DFT results

Fe$_{2}$P$_{2}$O$_{7}$ in P2$_{1}$/c, No. 14 | HSE | unit cell volume (Z = 2): 248.4 Å³
LiAgMnCl4 in Imma | r2SCAN+U | cell volume (28 atoms): 626.6 Å³ | volume per atom: 22.38 Å³
MnP-type PtSi | r²SCAN | unit cell volume (Z = 4): 120.6 Å³
InAl$_{2}$P$_{2}$As in Cm, No. 8 | PET-OMat-S (machine-learned potential) | volume of the conventional unit cell: 280.7 Å³ | number of atoms in the cell: 12